DFT results

Within DFT (PBEsol), YCu2Pb (space group Fm-3m) is found to have a volume of the conventional unit cell (16 atoms) of 295.0 Å³.
half-Heusler MnNiSb (space group #216) was studied in r2SCAN meta-GGA, where its conventional cell volume (12 atoms) equals 204.4 Å³ and its volume per atom equals 17.03 Å³.
Within HSE06+D3, TaOCl2 (space group #12) is found to have a conventional cell volume (16 atoms) of 310.2 Å³.
Within r2SCAN meta-GGA, YCr2Si2C (space group #123) is found to have a unit cell volume of 83.34 Å³ and a number of formula units Z of 1.
delta-TiH2 (space group #225) was studied in DFT-LDA, where its unit-cell volume (12 atoms) equals 81.96 Å³.
γ-AgI was studied in GFN1-xTB (tight binding), where its volume of the unit cell equals 287.7 Å³ and its number of formula units Z equals 4.
AlAu3 (space group #221) was studied in rMS-RPBEl, where its volume of the unit cell (Z = 1) equals 66.22 Å³.
Within r2SCAN+rVV10, KTlAs2 (space group Pm) is found to have a cell volume of 117.8 Å³ and a number of formula units Z of 1.
Within MACE-MPA-0 (machine-learned potential), Fe3Co4Pt5 (space group #47) is found to have a conventional cell volume (Z = 1) of 161.3 Å³.
NiAlTeO6 (space group #1) was studied in r2SCAN+U, where its volume of the unit cell equals 95.49 Å³ and its number of atoms in the cell equals 9.
TiGe2F8 (space group Pc) was studied in r2SCAN+rVV10, where its unit-cell volume (Z = 2) equals 304.9 Å³.
LaIrPb (space group #189) was studied in r2SCAN meta-GGA, where its volume of the unit cell equals 216.8 Å³ and its number of formula units Z equals 3.
Within r2SCAN meta-GGA, Rb2OsO4 (space group P63/mcm) is found to have a unit cell volume (Z = 2) of 249.8 Å³.
Within PET-MAD-S 1.6 (machine-learned potential), cubic BAs is found to have a unit cell volume of 109.5 Å³ and a number of formula units Z of 4.
B-type Tm2SiO5 was studied in HSE06 hybrid DFT, where its unit cell volume (64 atoms) equals 826.2 Å³.
V2AlC (space group #166) was studied in r2SCAN+SOC, where its unit cell volume (hexagonal axes, Z = 3) equals 144.9 Å³.